MoBO₄ (space group I4₁/amd) was studied in r2SCAN+U, where its mean linear thermal expansion at 300 K in the full quasi-harmonic approximation by r2SCAN+U equals 3.1 10⁻⁶/K, its share of the positive part of the expansion at 300 K that modes with a negative Grüneisen parameter cancel, by r2SCAN+U equals 11 % and its thermoelastic relaxation strength at 300 K by r2SCAN+U equals 2.21 parts per thousand.